DFT results

LDA run on cubic Cu3Ge (tricopper germanide) (Pm-3m) finished: lowest ω_opt(Γ) (< 0 if imaginary) = 142.1 1/cm, mean coefficient of linear thermal expansion at T = 300 K = 17.06 ppm/°C, mode-averaged Grüneisen parameter at T = 300 K = 2.489, molar heat capacity at constant pressure and 300 K = 99.68 J/(mol K), entropy at 298.15 K = 140.28 J/(mol K)
r2SCAN run on monoclinic Ge1 O8 Si2 Sn1 (P2/m) finished: lowest ω_opt(Γ) (< 0 if imaginary) = 155.0 1/cm, mean coefficient of linear thermal expansion at T = 300 K = 4.136 ppm/°C, mode-averaged Grüneisen parameter at T = 300 K = 1.149, molar heat capacity at constant pressure and 300 K = 193.1 J/(mol K), entropy at 298.15 K = 146.6 J/(mol K)
PBEsol run on YInSSe (R3m) finished: lowest ω_opt(Γ) (< 0 if imaginary) = 50.77 1/cm, mean coefficient of linear thermal expansion at T = 300 K = 15.13 ppm/°C, mode-averaged Grüneisen parameter at T = 300 K = 1.147, molar heat capacity at constant pressure and 300 K = 97.20 J/(mol K), entropy at 298.15 K = 166.76 J/(mol K)
r2SCAN run on hexagonal LaSeF (lanthanum fluoroselenide) (P-6m2) finished: lowest ω_opt(Γ) (< 0 if imaginary) = 124.0 1/cm, mean coefficient of linear thermal expansion at T = 300 K = 11.46 ppm/°C, CTE perpendicular to c at 300 K = 10.16 ppm/°C, linear thermal expansivity along c at 300 K = 14.06 ppm/°C, mode-averaged Grüneisen parameter at T = 300 K = 1.607, molar heat capacity at constant pressure and 300 K = 71.01 J/(mol K)